Computed values

At the SevenNet-0 (machine-learned potential) level, OSc2Zr (space group Cmmm) (remark: doubtful: it relaxed to a cell whose proportions differ from the given one's by over 8%) shows a unit cell volume (8 atoms) of 143.5 Å³ and a volume per atom of 17.93 Å³.
According to PET-OMAD-S (machine-learned potential), C2N4Ti3Zr3 (space group Pmm2) has a unit cell volume of 130.1 Å³ and a number of formula units Z of 1.
At the HSE level, CdAs2 (space group P43212) shows a unit cell volume of 661.5 Å³ and a number of formula units Z of 8.
At the GGA-PBEsol level, Sr3SiSe (space group Imma) shows a unit cell volume of 715.5 Å³ and a number of atoms in the cell of 20.
According to r2SCAN+rVV10, Cu3NiPt2 (space group C2/m) has a unit cell volume of 150.8 Å³ and a number of formula units Z of 2.
At the SevenNet-0 (machine-learned potential) level, In2AlN3 (space group Cmc21) shows a unit cell volume of 337.2 Å³ and a number of atoms in the cell of 24.
According to PET-OMAD-S (machine-learned potential), MgZr2Ir3 (space group P4/mmm) has a unit cell volume of 99.95 Å³, a number of formula units Z of 1 and a volume per atom of 16.66 Å³.
At the r2SCAN+D3(BJ)-ATM level, Cu2In2S3Se (space group C2) shows a unit cell volume of 347.8 Å³ and a number of atoms in the cell of 16.
At the r²SCAN level, CsLiNaNiO2 (space group I-4m2) shows a unit cell volume of 194.3 Å³ and a number of formula units Z of 2.
At the PET-OMAD-S (machine-learned potential) level, As2PbSb2SnZn2 (space group P1) shows a unit cell volume of 456.6 Å³ and a number of formula units Z of 2.
At the r²SCAN level, Co2Hf2Mn (space group Immm) shows a unit cell volume (Z = 2) of 154.7 Å³.
According to HISS+SOC, Cu3PtY4 (space group Pmm2) has a unit cell volume of 177.4 Å³, a number of atoms in the cell of 8 and a volume per atom of 22.18 Å³.